According to r2SCAN, harmonic, Cs2Te2 (Pbam, No. 55) has an upper edge divided by lower edge of the lowest-frequency gap in the r2SCAN phonon spectrum (set to 1 without a gap) of 1.82, a vibrational zero-point energy at the r²SCAN level of 11.9 meV atom⁻¹ and a lattice vibrational entropy (r2SCAN, T = 298 K) of 230.4 J/(mol K).
At the r2SCAN, harmonic level, Li21Pd16H21 (Pmmm, No. 47) shows an upper edge divided by lower edge of the lowest-frequency gap in the r2SCAN phonon spectrum (set to 1 without a gap) of 1.21, a vibrational zero-point energy at the r²SCAN level of 92.8 meV atom⁻¹ and a lattice vibrational entropy (r2SCAN, T = 298 K) of 1073 J/(mol K).
At the PBEsol+DMFT level, Ir3Rh3Sn2 (R-3m, No. 166) (1 + 1 superlattice) shows a Sommerfeld coefficient γ of 23.920 mJ/(mol K²).
According to PBEsol, ordered Ta0.5Nb0.5Ni (P4/mmm, No. 123) has a lowest zone-center optical phonon frequency (negative if imaginary) of 115.5 1/cm, a mean linear thermal expansivity at 300 K of 9.178 ×10⁻⁶ K⁻¹, a thermodynamic Grüneisen parameter γth at 300 K of 2.050, an isobaric heat capacity Cp at T = 300 K of 49.40 J/(mol K) and an entropy S at T = 298.15 K of 68.70 J/(mol K).
According to r²SCAN, Y5ZnAl4 (P4/mmm, No. 123) has a hull distance of 26 meV atom⁻¹, a cohesive energy per atom of 4.08 eV/atom, a N(EF) of 0.40 per eV per atom, a bare electronic specific heat coefficient γ of 9.3 mJ/(mol K²) and a density of 4.41 g cm⁻³.
At the r²SCAN level, Gd2Zr2O7 (C2/m) shows a constant-volume heat capacity (Cv, 50 K) of 44 J/(mol K), a constant-volume heat capacity (Cv, 100 K) of 104 J/(mol K), a constant-volume heat capacity (Cv, 200 K) of 180 J/(mol K), a constant-volume heat capacity (Cv, 298 K) of 218 J/(mol K), a constant-volume heat capacity (Cv, 600 K) of 256 J/(mol K) and a constant-volume heat capacity (Cv, 1000 K) of 267 J/(mol K).
At the r²SCAN level, Hf4Co3Ni (R-3m, No. 166) shows a hull distance of 48 meV atom⁻¹, a cohesive energy per atom of 5.92 eV/atom, a N(EF) of 0.61 per eV per atom, a bare electronic specific heat coefficient γ of 11.52 mJ/(mol K²), a density of 12.4 g cm⁻³ and a SOC-corrected formation energy of -0.396 eV/atom.
According to r²SCAN, ordered LaCu2Sn1.5Ge0.5 (P-4m2, No. 115) has a hull distance of 31 meV atom⁻¹, a cohesive energy per atom of 4.20 eV/atom, a N(EF) of 0.35 per eV per atom, a bare electronic specific heat coefficient γ of 4.15 mJ/(mol K²), a density of 7.71 g cm⁻³ and a SOC-corrected formation energy of -0.495 eV/atom.
According to r²SCAN, Cu6InO8Cl (Fm-3m, No. 225) has a hull distance of 0.0 meV atom⁻¹, a cohesive energy per atom of 4.08 eV/atom, a N(EF) of 0.14 per eV per atom, a bare electronic specific heat coefficient γ of 5.1 mJ/(mol K²) and a density of 5.81 g cm⁻³.
According to PBEsol+DMFT, a (0001)-oriented film of Ir4Co (about 11 Å thick ({111} on the underlying cubic axes), with Pt for the outermost Ir) has a Sommerfeld coefficient γ of 39.320 mJ/(mol K²).
At the r2SCAN+DMFT at 600 K with a fixed double counting level, Y2NiRu3 (R-3m) shows a proportion of states on the magnetic ions at the poorer edge of the DMFT band gap, defined as 0 if the gap is absent or set by a broad band of 0.00 % and an electronic heat capacity coefficient by DMFT of 7.86 mJ/(mol K²).
At the r²SCAN level, BaFeAsO (P4/nmm, No. 129) shows a hull distance of 289 meV atom⁻¹, a cohesive energy per atom of 4.34 eV/atom, a N(EF) of 0.69 per eV per atom, a bare electronic specific heat coefficient γ of 6.52 mJ/(mol K²) and a density of 5.23 g cm⁻³.